derived from HSE06, and from the study of self-trapping (r2SCAN, with the carrier's self-interaction removed), with any spin-orbit correction predicts that beta-MgMoO4 has a calculated band gap (including any spin-orbit correction) minus the self-trapped electron level depth of 3.35 eV.
derived from HSE06, and from the study of self-trapping (r2SCAN, with the carrier's self-interaction removed), with any spin-orbit correction predicts that MgZnTi2O6 [R3] has a calculated band gap (including any spin-orbit correction) minus the self-trapped electron level depth of 3.60 eV.